| compound | space group | case | theory | result |
|---|---|---|---|---|
| Mn$_2$CoRh$_9$ | #123 | - | r2SCAN meta-GGA | elastic constant (C11) 329 GPa; elastic constant (C12) 176 GPa; elastic constant (C13) 172 GPa; elastic constant (C33) 337 GPa; elastic constant (C44) 158 GPa; elastic constant (C66) 166 GPa |
| columbite-type NiV$_2$O$_6$ | - | (100) surface, O-terminated, with V beneath | r2SCAN+U | tensile surface stress averaged over directions -2.7 N/m |
| La$_2$CuSnS$_5$ | #36 | - | r2SCAN meta-GGA | resistivity times mean free path along worst axis 66.2 ×10⁻¹⁶ Ω m² |
| LaMg$_5$Sn$_2$ | #71 | - | r2SCAN meta-GGA | electrons per atom (filled shells, Sn 5p) 4.1; band centre from the Fermi level (filled shells, Sn 5p) -2.79 eV |
| FeTa$_2$F$_{12}$ | #2 | - | r2SCAN+U+rVV10 | elastic constant (C44) 18.8 GPa; elastic constant (C55) 21.1 GPa; elastic constant (C66) 11.4 GPa; elastic constant (C14) -4.3 GPa; elastic constant (C15) -1.4 GPa; elastic constant (C16) 1.1 GPa |
| K2LiPuBr6 | P21/c | - | r2SCAN+rVV10 | volume 31 Å³/atom |
| InGaAsP | #115 | under uniaxial strain of +0.75% in the [001] direction | r2SCAN meta-GGA | lowest optical phonon at the zone centre (negative if imaginary) 52.36 cm⁻¹ |
| Ti$_3$Ir$_2$PtAl$_3$ | #189 | - | HSE06 hybrid DFT | volume 15 Å³/atom |